| formula | space group | case | theory | remark | result |
|---|---|---|---|---|---|
| BaCaO2 | No. 62 | hole carriers | HSE06 + SOC | - | highest power factor over relaxation time (300 K) 8.1 ×10¹⁰ W/(m K² s); highest power factor over relaxation time (600 K) 19 ×10¹⁰ W/(m K² s); highest power factor over relaxation time (900 K) 26 ×10¹⁰ W/(m K² s) |
| Ag2CdSnSe2S2 | No. 42 | hole carriers | HSE06 + SOC | - | highest power factor over relaxation time (300 K) 14 ×10¹⁰ W/(m K² s); highest power factor over relaxation time (600 K) 36 ×10¹⁰ W/(m K² s); highest power factor over relaxation time (900 K) 58 ×10¹⁰ W/(m K² s) |
| Ba2Cu3P4 | Ibam | holes | r2SCAN + SOC | The undoped crystal's own electrons and holes change the coefficient by 10 μV/K or more up to 10²¹ per cm³ at 300 K, up to 10²¹ at 600 K and up to 10²¹ at 900 K, and the second set's often at heavier doping and lower temperature too. Those values, of which some even have their sign reversed, hang on the overlap, and on giving electrons and holes the same relaxation time. r2SCAN can close a real gap. HSE06 gives these bands no gap | highest power factor over relaxation time (300 K) 0.026 ×10¹⁰ W/(m K² s); highest power factor over relaxation time (600 K) 0.0027 ×10¹⁰ W/(m K² s); highest power factor over relaxation time (900 K) 0.020 ×10¹⁰ W/(m K² s) |
| Ba2TeF2 | No. 139 | hole carriers | r2SCAN + SOC | - | highest power factor over relaxation time (with a coefficient of at least 100 microvolt per K, 300 K) 8.0 ×10¹⁰ W/(m K² s) |
| SrBiO3 | No. 12 | free carriers (electrons) | r2SCAN + SOC | The undoped crystal's own electrons and holes change the coefficient by 10 μV/K or more up to 10¹⁸ per cm³ at 600 K and up to 10¹⁹ at 900 K, and the second set's often at heavier doping and lower temperature too. Those values hang on the gap, and on giving electrons and holes the same relaxation time. r2SCAN usually makes a gap too narrow. HSE06 gives these bands a gap of 0.97 eV | highest power factor over relaxation time (300 K) 5.7 ×10¹⁰ W/(m K² s); highest power factor over relaxation time (600 K) 20 ×10¹⁰ W/(m K² s); highest power factor over relaxation time (900 K) 38 ×10¹⁰ W/(m K² s) |
| LiLa2HO3 | Immm | electrons | HSE06 + SOC | - | highest power factor over relaxation time (300 K) 7.2 ×10¹⁰ W/(m K² s); highest power factor over relaxation time (600 K) 17 ×10¹⁰ W/(m K² s); highest power factor over relaxation time (900 K) 26 ×10¹⁰ W/(m K² s) |
| Be2TeSe | No. 122 | hole carriers | r2SCAN + SOC | - | highest power factor over relaxation time (300 K) 6.5 ×10¹⁰ W/(m K² s); highest power factor over relaxation time (600 K) 21 ×10¹⁰ W/(m K² s); highest power factor over relaxation time (900 K) 42 ×10¹⁰ W/(m K² s) |
| spinel mercury thioindate | - | free carriers (electrons) | r2SCAN + SOC | - | highest power factor over relaxation time (300 K) 1.2 ×10¹⁰ W/(m K² s); highest power factor over relaxation time (600 K) 3.3 ×10¹⁰ W/(m K² s); highest power factor over relaxation time (900 K) 5.9 ×10¹⁰ W/(m K² s) |
| Hg2GeSe4 | I-4 | holes | r2SCAN + SOC | The undoped crystal's own electrons and holes change the coefficient by 10 μV/K or more up to 10¹⁹ per cm³ at 900 K, and the second set's often at heavier doping and lower temperature too. Those values hang on the gap, and on giving electrons and holes the same relaxation time. r2SCAN usually makes a gap too narrow. HSE06 gives these bands a gap of 1.14 eV | highest power factor over relaxation time (with a coefficient of at least 100 microvolt per K, 300 K) 7.4 ×10¹⁰ W/(m K² s) |
| TlAs2O6 | No. 162 | free carriers (electrons) | r2SCAN + SOC | - | highest power factor over relaxation time (300 K) 2.1 ×10¹⁰ W/(m K² s); highest power factor over relaxation time (600 K) 5.6 ×10¹⁰ W/(m K² s); highest power factor over relaxation time (900 K) 9.4 ×10¹⁰ W/(m K² s) |
| α-LiErO2 | - | free carriers (electrons) | HSE06 | - | highest power factor over relaxation time (300 K) 2.9 ×10¹⁰ W/(m K² s); highest power factor over relaxation time (600 K) 8.0 ×10¹⁰ W/(m K² s); highest power factor over relaxation time (900 K) 15 ×10¹⁰ W/(m K² s) |
| BaYSe2F | No. 123 | free carriers (electrons) | r2SCAN + SOC | - | highest power factor over relaxation time (with a coefficient of at least 100 microvolt per K, 600 K) 10 ×10¹⁰ W/(m K² s); highest power factor over relaxation time (with a coefficient of at least 100 microvolt per K, 900 K) 22 ×10¹⁰ W/(m K² s) |
| Cu2TeSe3 | Cc | holes | r2SCAN + SOC | The undoped crystal's own electrons and holes change the coefficient by 10 μV/K or more up to 10¹⁹ per cm³ at 600 K and up to 10²⁰ at 900 K, and the second set's often at heavier doping and lower temperature too. Those values hang on the gap, and on giving electrons and holes the same relaxation time. r2SCAN usually makes a gap too narrow. HSE06 gives these bands a gap of 0.97 eV | highest power factor over relaxation time (300 K) 16 ×10¹⁰ W/(m K² s); highest power factor over relaxation time (600 K) 38 ×10¹⁰ W/(m K² s); highest power factor over relaxation time (900 K) 51 ×10¹⁰ W/(m K² s) |
| As2Se2S | No. 12 | free carriers (electrons) | r2SCAN + SOC | The undoped crystal's own electrons and holes change the coefficient by 10 μV/K or more up to 10¹⁸ per cm³ at 900 K, and the second set's often at heavier doping and lower temperature too. Those values hang on the gap, and on giving electrons and holes the same relaxation time. r2SCAN usually makes a gap too narrow. HSE06 gives these bands a gap of 1.18 eV | highest power factor over relaxation time (300 K) 6.5 ×10¹⁰ W/(m K² s); highest power factor over relaxation time (600 K) 18 ×10¹⁰ W/(m K² s); highest power factor over relaxation time (900 K) 30 ×10¹⁰ W/(m K² s) |
| HgCdTe2 | No. 8 | free carriers (electrons) | HSE06 + SOC | - | highest power factor over relaxation time (300 K) 0.78 ×10¹⁰ W/(m K² s); highest power factor over relaxation time (600 K) 2.2 ×10¹⁰ W/(m K² s); highest power factor over relaxation time (900 K) 4.1 ×10¹⁰ W/(m K² s) |
| gamma-SeO2 | Pmc21 | electrons | HSE06 + SOC | - | highest power factor over relaxation time (300 K) 9.2 ×10¹⁰ W/(m K² s); highest power factor over relaxation time (600 K) 19 ×10¹⁰ W/(m K² s); highest power factor over relaxation time (900 K) 25 ×10¹⁰ W/(m K² s) |